Simulation summary

crystal; symmetry; method; remark; bulk over shear modulus; longitudinal sound speed [km/s]; transverse sound speed [km/s]; mean sound speed [km/s]; Debye temperature [K]; minimum lattice thermal conductivity [W/(m K)]
Sc₁₀Ge₄N₃; I4/mmm, #139; r2SCAN; metallic, and in good metals electrons carry most of the heat; 1.52; 6.91; 4.09; 4.53; 522; 1.3
CoPt4; I4/m; r2SCAN; metallic, and in good metals electrons carry most of the heat; 2.67; 4.37; 2.18; 2.45; 298; 0.81
PdRhNi₂Si₂; P4mm, #99; r2SCAN; metallic, and in good metals electrons carry most of the heat; 2.80; 6.15; 3.03; 3.40; 439; 1.3
AuKF₄; I4/mcm, #140; r2SCAN; -; 2.55; 2.88; 1.46; 1.64; 190; 0.49
Y3GaOS; P21/m; r2SCAN; metallic, and in good metals electrons carry most of the heat; 1.59; 5.15; 3.01; 3.34; 350; 0.77
ScCo4Sn6; I-42m; r2SCAN; metallic, and in good metals electrons carry most of the heat; 2.02; 4.83; 2.64; 2.94; 332; 0.81
Rh₉HfSc₂; P4/mmm, #123; r2SCAN; metallic, and in good metals electrons carry most of the heat; 2.11; 5.62; 3.03; 3.38; 409; 1.1
GaAg₃La₂; Pmm2, #25; r2SCAN; metallic, and in good metals electrons carry most of the heat; 2.82; 3.42; 1.68; 1.89; 194; 0.45
La₄Sb₂N₂S; C2/m, #12; r2SCAN+rVV10; metallic, and in good metals electrons carry most of the heat; 1.71; 3.51; 2.01; 2.24; 222; 0.46
W3Mo3B4; Amm2; r2SCAN; metallic, and in good metals electrons carry most of the heat; 1.76; 6.75; 3.84; 4.27; 565; 1.6
MnTeSe4; C2/m; r2SCAN+rVV10; metallic, and in good metals electrons carry most of the heat; 2.09; 3.14; 1.69; 1.89; 194; 0.43
PdLaSi₂; Cmcm, #63; r2SCAN; metallic, and in good metals electrons carry most of the heat; 2.02; 5.38; 2.94; 3.28; 361; 0.86
ReTm₆O₁₂; R3̄, #148; r2SCAN; -; 2.99; 5.05; 2.43; 2.73; 348; 1.0
InAgLa₆; I4/mmm, #139; r2SCAN; metallic, and in good metals electrons carry most of the heat; 2.17; 2.99; 1.60; 1.78; 166; 0.34
HfTaFe; I4mm; r2SCAN; metallic, and in good metals electrons carry most of the heat; 2.17; 4.33; 2.31; 2.59; 301; 0.76
Nb4GaAlC2; P-6m2; r2SCAN; metallic, and in good metals electrons carry most of the heat; 1.60; 6.98; 4.08; 4.52; 552; 1.4
Ni₉TaSi₂; P4/mmm, #123; r2SCAN; metallic, and in good metals electrons carry most of the heat; 2.14; 6.33; 3.39; 3.79; 508; 1.5
SiAsSe₃; R3̄, #148; r2SCAN+rVV10; -; 1.76; 2.73; 1.55; 1.72; 174; 0.37
ZnAu₇Ca₂; P4̄m2, #115; r2SCAN; metallic, and in good metals electrons carry most of the heat; 9.55; 2.95; 0.89; 1.02; 110; 0.35
Sn₄IrRuCa₂; Amm2, #38; r2SCAN; metallic, and in good metals electrons carry most of the heat; 2.03; 4.13; 2.25; 2.51; 265; 0.61
Al₁₁NbCa; C2/m, #12; r2SCAN; metallic, and in good metals electrons carry most of the heat; 1.60; 7.16; 4.18; 4.63; 529; 1.3
InIr₂Si₂; I4/mmm, #139; r2SCAN; metallic, and in good metals electrons carry most of the heat; 5.62; 4.22; 1.60; 1.82; 215; 0.65
Ga₃Cu₄NiCa₂; P4̄m2, #115; r2SCAN; metallic, and in good metals electrons carry most of the heat; 3.98; 4.35; 1.89; 2.13; 248; 0.69
AsOF3; P1; r2SCAN+rVV10; -; 1.83; 3.06; 1.72; 1.91; 244; 0.66